Calculated properties

Compound & Space group & Method & Remark & Result \\
\hline
FePdP$_{6}$ & C2/m, #12 & r²SCAN & - & unit cell volume (Z = 4) 494.4 Å³; volume per atom 15.45 Å³ \\
K$_{2}$Ge$_{2}$TaNbO$_{10}$ & Pna2$_{1}$, #33 & r²SCAN & - & unit cell volume 993.9 Å³; number of atoms in the cell 64; volume per atom 15.53 Å³ \\
TiIrMgAl & F$\bar{4}$3m, #216 & rVV10 & - & unit cell volume 246.9 Å³; number of atoms in the cell 16 \\
Na$_{2}$UO$_{4}$ & I4/mmm, #139 & GGA-PBEsol & - & unit cell volume (Z = 2) 218.2 Å³ \\
Ba$_{3}$SrTa$_{2}$O$_{9}$ & P$\bar{3}$m1, #164 & MACE-MPA-0+D3(BJ) (machine-learned potential) & - & unit cell volume (Z = 1) 236.0 Å³; volume per atom 15.74 Å³ \\
KNaCuAs & Pmma & r²SCAN & - & unit cell volume (Z = 4) 390.7 Å³; volume per atom 24.42 Å³ \\
TaVS5 & P2/m & PET-OMAD-S (machine-learned potential) & - & unit cell volume 281.3 Å³; number of atoms in the cell 14; volume per atom 20.10 Å³ \\
MgCrBr$_{6}$ & R$\bar{3}$, #148 & r²SCAN & - & unit cell volume (hexagonal axes, Z = 3) 625.8 Å³ \\
Ca$_{2}$CoNiIn$_{4}$ & Amm2, #38 & r²SCAN & doubtful: a missing or small moment may come from starting with too little spin, or none & unit cell volume (16 atoms) 340.5 Å³ \\
Pd$_{2}$Pt$_{3}$Cu & C2/c, #15 & r²SCAN & - & unit cell volume 350.2 Å³; number of atoms in the cell 24; volume per atom 14.59 Å³ \\
Nb2WMo9 & Immm & GGA-PBEsol & - & unit cell volume 376.1 Å³; number of formula units Z 2 \\
NbGaN$_{2}$ & P3m1, #156 & HISS+SOC & - & unit cell volume (Z = 1) 48.81 Å³ \\
GdCu2Zn & P63/mmc & r²SCAN & - & unit cell volume 139.4 Å³; number of atoms in the cell 8 \\
Y$_{5}$Sn$_{2}$Bi$_{2}$ & Cmce, #64 & r2SCAN+rVV10 & - & unit cell volume 1042 Å³; number of atoms in the cell 36 \\
Cs$_{7}$Co$_{4}$Se$_{8}$ & C2/c, #15 & r2SCAN+rVV10 & - & unit cell volume 2558 Å³; number of atoms in the cell 76 \\
HfZrSe4 & C2/m & r2SCAN+rVV10 & - & unit cell volume 305.1 Å³; number of formula units Z 2 \\